r2SCAN+rVV10 predicts that F-43m CdTe(110) on P-4m2 InGaP2(112) [zincblende (110)] has a work of separation of 0.503 J/m², a shortest distance across of 2.49 Å and an interface dipole of -0.177 eV.

r2SCAN predicts that Sc4PdAg2Ga (R-3m) has a states at the Fermi level of 0.74 per eV per atom.

r2SCAN gives NaLi3(NO3)4 (R32) a r2SCAN gap without the coupling of 3.42 eV.

r2SCAN predicts that TiZrMg$_2$O$_6$ (P4/mmm, #123) has a calculated smallest direct gap of 1.654 eV.

r2SCAN gives Zn$_6$ZrSc (Amm2, #38) an electrons per atom (filled shells, Sc 3d) of 2.4, a band centre from the Fermi level (filled shells, Sc 3d) of -1.66 eV, an electrons per atom (filled shells, Zr 4d) of 4.0, a band centre from the Fermi level (filled shells, Zr 4d) of -1.84 eV, an electrons per atom (filled shells, Zn 3d) of 10 and a band centre from the Fermi level (filled shells, Zn 3d) of -7.46 eV.

HSE06 gives mobile electrons in In$_4$GeS$_4$ (Pa$\bar{3}$, #205) a Seebeck coefficient at 900 K (doping 1e+18 per cm³) of -414 μV/K, a Seebeck coefficient at 900 K (doping 1e+19 per cm³) of -224 μV/K and a Seebeck coefficient at 900 K (doping 1e+20 per cm³) of -77 μV/K.

r2SCAN predicts that silver(I) tetrafluoroborate (Cmcm, #63) has a gap slope with pressure of 4.3 meV/GPa, a calculated gap slope with log volume of -0.14 eV and a hydrostatic bulk modulus of 32.2 GPa.

r2SCAN predicts that Sr3Ga2P4 (C2/c) has an energy of formation of -1.05 eV per atom.

r2SCAN+rVV10 predicts that MoO$_3$Cl (P1, #1) has a hole mass (along a) of 0.78 m_e and a hole mass (along b) of 1.3 m_e.

r2SCAN predicts that AuNb$_2$Ta$_3$ (P4/mmm, #123) has a reflectance (450 nm) of 51 %, a reflectance (550 nm) of 51 %, a reflectance (633 nm) of 60 % and a reflectance (650 nm) of 63 %.

r2SCAN gives CrRb$_2$I$_4$ (I4/mmm, #139) a Curie temperature of 329 K, a mean field temperature of 689 K, a Curie Weiss temperature of 689 K and a magnon bandwidth of 175 meV.

r2SCAN gives the 119Sn Mössbauer spectrum of Sn$_2$Ga$_6$Mg (C2/m, #12) an isomer shift against CaSnO3 or SnO2 (Sn) of 2.52 mm/s, a quadrupole splitting (Sn) of 0.48 mm/s, a field gradient Vzz (Sn) of -5.36 ×10²¹ V/m² and a field gradient's asymmetry (Sn) of 0.69.

r2SCAN gives W$_3$Ti (P4/mmm, #123) a highest phonon frequency of 305 cm-1, a mean phonon frequency of 177 cm-1, a Debye temperature of the mean phonon frequency of 340 K, a widest phonon gap of 0 cm-1, a zero point energy of 32.9 meV/atom and an isochoric specific heat at 298 K of 0.156 J/(g K).

BEEF-vdW gives Cu$_4$CoNb (F$\bar{4}$3m, #216) (under biaxial strain of +3% in the (001) plane) a volume of 13.3 Å³ per atom.

r2SCAN predicts that EuPtGe3 (I4mm) has a bulk modulus of 95 GPa.

HSE06 predicts that As$_\text{S}$ in Pt$_2$KS$_3$ (R$\bar{3}$m, #166) has a transition level above valence band (+1/0) of 0.43 eV, a transition level below conduction band (+1/0) of 1.69 eV, a transition level above valence band (0/-1) of 1.00 eV and a transition level below conduction band (0/-1) of 1.12 eV.